Within r²SCAN+rVV10, Tl₃K₄Cl₈ (C2/m) is found to have a convex hull distance ΔE_hull of 87 meV per atom, a crystal binding energy relative to isolated atoms of 3.10 eV atom⁻¹, a N(EF) of 0.50 per eV per atom, a bare linear specific-heat coefficient γb of 17.8 mJ/(mol K²), a crystallographic density Dx of 3.76 g/cm^3 and a spin-orbit-corrected formation energy per atom of -1.649 eV atom⁻¹. Within DFT (r2SCAN), Al₆Au₃La₂ (P6̄2m) is found to have a convex hull distance ΔE_hull of 66 meV per atom, a crystal binding energy relative to isolated atoms of 4.28 eV atom⁻¹, a N(EF) of 0.57 per eV per atom, a bare linear specific-heat coefficient γb of 14.9 mJ/(mol K²), a crystallographic density Dx of 7.38 g/cm^3 and a spin-orbit-corrected formation energy per atom of -0.705 eV atom⁻¹. Within DFT (r2SCAN), CoCu₃Sr₂Ba₂O₁₂ (Pm) is found to have a convex hull distance ΔE_hull of 156 meV per atom, a crystal binding energy relative to isolated atoms of 4.51 eV atom⁻¹, a N(EF) of 0.49 per eV per atom, a bare linear specific-heat coefficient γb of 23.2 mJ/(mol K²) and a crystallographic density Dx of 6.30 g/cm^3. Within DFT (r2SCAN), Co₂YLa₂B₂N₃ (I4/mmm) is found to have a convex hull distance ΔE_hull of 52 meV per atom, a crystal binding energy relative to isolated atoms of 5.95 eV atom⁻¹, a N(EF) of 0.24 per eV per atom, a bare linear specific-heat coefficient γb of 5.6 mJ/(mol K²) and a crystallographic density Dx of 6.90 g/cm^3. Within DFT (r2SCAN), Ga₅Pd₂Sc₅ (Immm) is found to have a convex hull distance ΔE_hull of 38 meV per atom, a crystal binding energy relative to isolated atoms of 4.29 eV atom⁻¹, a N(EF) of 0.66 per eV per atom, a bare linear specific-heat coefficient γb of 18.7 mJ/(mol K²) and a crystallographic density Dx of 5.93 g/cm^3. Within DFT (r2SCAN), TaNiPt (Ama2) is found to have a convex hull distance ΔE_hull of 1 meV per atom, a crystal binding energy relative to isolated atoms of 6.68 eV atom⁻¹, a N(EF) of 0.38 per eV per atom, a bare linear specific-heat coefficient γb of 2.70 mJ/(mol K²), a crystallographic density Dx of 16.51 g/cm^3 and a spin-orbit-corrected formation energy per atom of -0.587 eV atom⁻¹. Pd₃W (Pmmn) was studied in DFT (r2SCAN), where its convex hull distance ΔE_hull equals 77 meV per atom, its crystal binding energy relative to isolated atoms equals 5.08 eV atom⁻¹, its N(EF) equals 0.62 per eV per atom, its bare linear specific-heat coefficient γb equals 5.84 mJ/(mol K²), its crystallographic density Dx equals 14.11 g/cm^3 and its spin-orbit-corrected formation energy per atom equals -0.007 eV atom⁻¹. Within DFT (r2SCAN), Hf3ZrC2S2 (P3m1) is found to have a convex hull distance ΔE_hull of 0.0 meV per atom, a crystal binding energy relative to isolated atoms of 7.25 eV atom⁻¹, a N(EF) of 0.15 per eV per atom, a bare linear specific-heat coefficient γb of 2.88 mJ/(mol K²), a crystallographic density Dx of 9.88 g/cm^3 and a spin-orbit-corrected formation energy per atom of -1.504 eV atom⁻¹. Within DFT (r2SCAN), InMnPt₂ (I4/mmm) is found to have a convex hull distance ΔE_hull of 58 meV per atom, a crystal binding energy relative to isolated atoms of 4.88 eV atom⁻¹, a N(EF) of 0.30 per eV per atom, a bare linear specific-heat coefficient γb of 2.84 mJ/(mol K²), a crystallographic density Dx of 14.42 g/cm^3 and a spin-orbit-corrected formation energy per atom of -0.604 eV atom⁻¹. MoWTa (I4mm) was studied in DFT (r2SCAN), where its convex hull distance ΔE_hull equals 7 meV per atom, its crystal binding energy relative to isolated atoms equals 7.34 eV atom⁻¹, its N(EF) equals 0.36 per eV per atom, its bare linear specific-heat coefficient γb equals 2.52 mJ/(mol K²), its crystallographic density Dx equals 15.56 g/cm^3 and its spin-orbit-corrected formation energy per atom equals -0.153 eV atom⁻¹. Within DFT (r2SCAN), La₄Ca₃ (I4/mmm) is found to have a convex hull distance ΔE_hull of 17 meV per atom, a crystal binding energy relative to isolated atoms of 3.12 eV atom⁻¹, a N(EF) of 1.04 per eV per atom, a bare linear specific-heat coefficient γb of 17.15 mJ/(mol K²) and a crystallographic density Dx of 3.95 g/cm^3. Within DFT (r2SCAN), Al₇Au₁₆Zr₆ (Fm3̄m) is found to have a convex hull distance ΔE_hull of 0.0 meV per atom, a crystal binding energy relative to isolated atoms of 4.52 eV atom⁻¹, a N(EF) of 0.26 per eV per atom, a bare linear specific-heat coefficient γb of 18.0 mJ/(mol K²), a crystallographic density Dx of 12.55 g/cm^3 and a spin-orbit-corrected formation energy per atom of -0.619 eV atom⁻¹. ordered TiGe₀.₂₅Si₁.₇₅ (P1̄) was studied in DFT (r2SCAN), where its convex hull distance ΔE_hull equals 21 meV per atom, its crystal binding energy relative to isolated atoms equals 5.13 eV atom⁻¹, its N(EF) equals 0.23 per eV per atom, its bare linear specific-heat coefficient γb equals 1.62 mJ/(mol K²) and its crystallographic density Dx equals 4.42 g/cm^3. Y2Mg2Ag (I4/mmm) was studied in DFT (r2SCAN), where its convex hull distance ΔE_hull equals 48 meV per atom, its crystal binding energy relative to isolated atoms equals 3.07 eV atom⁻¹, its N(EF) equals 0.55 per eV per atom, its bare linear specific-heat coefficient γb equals 6.50 mJ/(mol K²) and its crystallographic density Dx equals 4.38 g/cm^3. Within DFT (r2SCAN), Bi₂Pd₃S₂ (C2/m) is found to have a convex hull distance ΔE_hull of 11 meV per atom, a crystal binding energy relative to isolated atoms of 3.63 eV atom⁻¹, a N(EF) of 0.28 per eV per atom, a bare linear specific-heat coefficient γb of 4.69 mJ/(mol K²), a crystallographic density Dx of 8.92 g/cm^3 and a spin-orbit-corrected formation energy per atom of -0.357 eV atom⁻¹. Within DFT (r2SCAN), In₂Pt₉Sb (P4/mmm) is found to have a convex hull distance ΔE_hull of 16 meV per atom, a crystal binding energy relative to isolated atoms of 5.24 eV atom⁻¹, a N(EF) of 0.48 per eV per atom, a bare linear specific-heat coefficient γb of 13.6 mJ/(mol K²), a crystallographic density Dx of 17.9 g/cm^3 and a spin-orbit-corrected formation energy per atom of -0.338 eV atom⁻¹. Within r²SCAN+rVV10, Bi₃La₈SbTe₄ (R3̄m) is found to have a convex hull distance ΔE_hull of 3 meV per atom, a crystal binding energy relative to isolated atoms of 5.02 eV atom⁻¹, a N(EF) of 0.46 per eV per atom, a bare linear specific-heat coefficient γb of 17.4 mJ/(mol K²), a crystallographic density Dx of 7.05 g/cm^3 and a spin-orbit-corrected formation energy per atom of -1.618 eV atom⁻¹. Cr₅V₃Ti₄ (Amm2) was studied in DFT (r2SCAN), where its convex hull distance ΔE_hull equals 87 meV per atom, its crystal binding energy relative to isolated atoms equals 4.10 eV atom⁻¹, its N(EF) equals 1.00 per eV per atom, its bare linear specific-heat coefficient γb equals 28.3 mJ/(mol K²) and its crystallographic density Dx equals 6.04 g/cm^3. Zr₂UK₂Se₆ (C2/m) was studied in r²SCAN+rVV10, where its convex hull distance ΔE_hull equals 27 meV per atom, its crystal binding energy relative to isolated atoms equals 4.88 eV atom⁻¹, its N(EF) equals 0.35 per eV per atom, its bare linear specific-heat coefficient γb equals 9.1 mJ/(mol K²), its crystallographic density Dx equals 5.11 g/cm^3 and its spin-orbit-corrected formation energy per atom equals -1.601 eV atom⁻¹. ZnY₄ (C2/m) was studied in DFT (r2SCAN), where its convex hull distance ΔE_hull equals 26 meV per atom, its crystal binding energy relative to isolated atoms equals 3.73 eV atom⁻¹, its N(EF) equals 0.82 per eV per atom, its bare linear specific-heat coefficient γb equals 9.70 mJ/(mol K²) and its crystallographic density Dx equals 4.78 g/cm^3. Within DFT (r2SCAN), Sc₆As₂PSe₃ (C2/m) is found to have a convex hull distance ΔE_hull of 8 meV per atom, a crystal binding energy relative to isolated atoms of 5.20 eV atom⁻¹, a N(EF) of 0.39 per eV per atom, a bare linear specific-heat coefficient γb of 11.2 mJ/(mol K²) and a crystallographic density Dx of 4.71 g/cm^3. Ti5TaRh6 (Immm) was studied in DFT (r2SCAN), where its convex hull distance ΔE_hull equals 0.0 meV per atom, its crystal binding energy relative to isolated atoms equals 6.12 eV atom⁻¹, its N(EF) equals 0.54 per eV per atom, its bare linear specific-heat coefficient γb equals 15.2 mJ/(mol K²), its crystallographic density Dx equals 9.69 g/cm^3 and its spin-orbit-corrected formation energy per atom equals -0.783 eV atom⁻¹. Zn₆CuRhBa₂ (Fm3̄m) was studied in DFT (r2SCAN), where its convex hull distance ΔE_hull equals 56 meV per atom, its crystal binding energy relative to isolated atoms equals 2.47 eV atom⁻¹, its N(EF) equals 0.30 per eV per atom, its bare linear specific-heat coefficient γb equals 7.2 mJ/(mol K²) and its crystallographic density Dx equals 6.21 g/cm^3. Zn₈Fe₄La (I4/mmm) was studied in DFT (r2SCAN), where its convex hull distance ΔE_hull equals 141 meV per atom, its crystal binding energy relative to isolated atoms equals 2.71 eV atom⁻¹, its N(EF) equals 0.50 per eV per atom, its bare linear specific-heat coefficient γb equals 15.5 mJ/(mol K²) and its crystallographic density Dx equals 7.46 g/cm^3.